We ran HSE06 on AgY3SiS7 (space group P63) and found that its volume of the conventional unit cell is 491.0 Å³ and its number of atoms in the cell is 24.
When GaB4As5 (space group C2) is calculated with r2SCAN+rVV10, the volume of the conventional unit cell is 605.2 Å³ and the number of formula units Z is 4.
When ZrHfO4 (space group Pban) is calculated with SevenNet-0 (machine-learned potential), the volume of the conventional unit cell is 138.0 Å³, the number of atoms in the cell is 12 and the volume per atom is 11.50 Å³.
We ran PBE on La2Ag4SnGa (space group R-3m) and found that its volume of the conventional unit cell (hexagonal axes, 24 atoms) is 561.1 Å³.
We ran r2SCAN+rVV10 on NbSnF6 (space group P-1) and found that its volume of the conventional unit cell is 124.7 Å³ and its number of atoms in the cell is 8.
We ran PBEsol on TbMnSb2 (space group P4/nmm) and found that its volume of the conventional unit cell (Z = 2) is 178.6 Å³ and its volume per atom is 22.32 Å³.
When In2SrP2 (space group R-3m) is calculated with CAM-B3LYP, the volume of the conventional unit cell (hexagonal axes, Z = 3) is 396.8 Å³.
We ran r2SCAN+rVV10 on Zr2O2SeS (space group P4mm) and found that its volume of the conventional unit cell is 95.46 Å³, its number of atoms in the cell is 6 and its volume per atom is 15.91 Å³.
We ran r²SCAN on MoNbZrN5 (space group Cmc21) and found that its volume of the conventional unit cell (Z = 4) is 425.0 Å³.
We ran PBEsol on La2Mg3Ba (space group P4/mmm) and found that its volume of the conventional unit cell is 195.6 Å³ and its number of formula units Z is 1.
When AgAuZr2 (space group P4mm) is calculated with PBEsol, the volume of the conventional unit cell is 77.34 Å³ and the number of atoms in the cell is 4.
We ran r²SCAN on Ag2NbHfGe4 (space group P4mm) and found that its volume of the conventional unit cell is 138.2 Å³ and its number of formula units Z is 1.
When Mn2MgN2 (space group P42/nmc) is calculated with r²SCAN, the volume of the conventional unit cell (Z = 2) is 121.7 Å³ and the volume per atom is 12.17 Å³.
When GdNaCs2Br6 (space group Fm-3m) is calculated with r2SCAN+rVV10, the volume of the conventional unit cell is 1428 Å³ and the number of formula units Z is 4.
We ran HSE06 on CdZn4S5 (space group R3m) and found that its volume of the conventional unit cell (hexagonal axes) is 630.1 Å³, its number of formula units Z is 3 and its volume per atom is 21.00 Å³.
When AlAu3Mn2 (space group P4mm) is calculated with PBEsol, the volume of the conventional unit cell is 94.47 Å³ and the number of formula units Z is 1.